2H-Au by PBEsol => volume of the conventional unit cell 34.06 Å³, number of atoms in the cell 2
rock-salt InAs (No. 225) by r2SCAN => volume of the conventional unit cell 183.5 Å³, number of atoms in the cell 8
CoAl<sub>3</sub> (No. 164) by r2SCAN => volume of the conventional unit cell (Z = 1) 55.86 Å³, volume per atom 13.96 Å³
RhAuPb4 (I422) by LDA => volume of the conventional unit cell 277.0 Å³, number of atoms in the cell 12, volume per atom 23.08 Å³
Mn2Ta9S6 (P-62m) by r2SCAN => volume of the conventional unit cell (Z = 1) 306.3 Å³
V2CO (R-3m) by LDA => volume of the conventional unit cell (hexagonal axes) 105.2 Å³, number of formula units Z 3
Y<sub>3</sub>Sc<sub>3</sub>Al<sub>2</sub>N<sub>8</sub> (No. 160) by HSE06 => volume of the conventional unit cell (hexagonal axes, 48 atoms) 562.0 Å³, volume per atom 11.71 Å³
Sc2Hf5N8 (I4/mmm) by r2SCAN => volume of the conventional unit cell 363.3 Å³, number of formula units Z 2
TaVSe<sub>2</sub> (No. 166) by PBEsol (remark: doubtful) => volume of the conventional unit cell (hexagonal axes, Z = 3) 193.7 Å³
Ti4GaSi (I422) by MACE-MPA-0 (machine-learned potential) => volume of the conventional unit cell (12 atoms) 191.2 Å³
Ag<sub>3</sub>P (No. 25) by PBEsol => volume of the conventional unit cell 65.24 Å³, number of atoms in the cell 4
AlGa3O6 (Cm) by PET-OMAD-S (machine-learned potential) => volume of the conventional unit cell (20 atoms) 206.7 Å³
PtP2 (P-3m1) by r2SCAN+rVV10 => volume of the conventional unit cell 44.46 Å³, number of formula units Z 1
GeSi<sub>2</sub>O<sub>6</sub> (No. 15) by PBE => volume of the conventional unit cell 406.0 Å³, number of formula units Z 4, volume per atom 11.28 Å³
CSi<sub>3</sub> (No. 164) by PET-OMAD-S (machine-learned potential) => volume of the conventional unit cell 116.2 Å³, number of formula units Z 2, volume per atom 14.53 Å³
LaAlO<sub>3</sub> (No. 156) by MACE-MPA-0+D3(BJ) (machine-learned potential) => volume of the conventional unit cell 65.30 Å³, number of atoms in the cell 5
La<sub>3</sub>YAu<sub>4</sub>Pb<sub>4</sub> (No. 12) by PBEsol => volume of the conventional unit cell 621.1 Å³, number of atoms in the cell 24
CuAl<sub>3</sub> (No. 12) by PBE => volume of the conventional unit cell 121.3 Å³, number of atoms in the cell 8
YTaC<sub>2</sub> (No. 227) by r2SCAN => volume of the conventional unit cell 842.9 Å³, number of atoms in the cell 64
Co<sub>2</sub>Zn<sub>2</sub>SnSi (No. 38) by r2SCAN => volume of the conventional unit cell 181.5 Å³, number of formula units Z 2
ordered ScIn<sub>0.5</sub>Ga<sub>0.5</sub>Se<sub>3</sub> (No. 146) by LDA => volume of the conventional unit cell (hexagonal axes, 30 atoms) 696.6 Å³, volume per atom 23.22 Å³
K<sub>2</sub>ReH<sub>9</sub> (No. 189) by HSEsol => volume of the conventional unit cell (36 atoms) 422.6 Å³
Mn<sub>3</sub>Os<sub>5</sub> (No. 65) by r2SCAN => volume of the conventional unit cell 217.4 Å³, number of atoms in the cell 16, volume per atom 13.59 Å³
Ga<sub>3</sub>AlNSb<sub>2</sub>As (No. 6) by PET-MAD-S 1.6 (machine-learned potential) => volume of the conventional unit cell 174.2 Å³, number of atoms in the cell 8
AgSe<sub>3</sub> (No. 123) by PBEsol => volume of the conventional unit cell (4 atoms) 85.23 Å³
Lu<sub>3</sub>InN<sub>2</sub> (No. 194) by optPBE-vdW => volume of the conventional unit cell (12 atoms) 211.4 Å³
Sc<sub>3</sub>GaO<sub>4</sub> (No. 146) by r2SCAN => volume of the conventional unit cell (hexagonal axes) 2769 Å³, number of atoms in the cell 216
rock-salt ThGe by r2SCAN => volume of the conventional unit cell 226.1 Å³, number of atoms in the cell 8, volume per atom 28.26 Å³
CdI2-type HfS<sub>2</sub> by PBE+D3(BJ) => volume of the conventional unit cell 64.52 Å³, number of atoms in the cell 3, volume per atom 21.51 Å³
ordered Zr<sub>0.5</sub>Ti<sub>0.5</sub>Se<sub>2</sub> (No. 10) by LDA => volume of the conventional unit cell 131.1 Å³, number of atoms in the cell 6
Mo by r2SCAN => volume of the conventional unit cell 31.38 Å³, number of atoms in the cell 2
Ni<sub>3</sub>N<sub>2</sub> (No. 167) by PBEsol => volume of the conventional unit cell (hexagonal axes) 272.1 Å³, number of atoms in the cell 30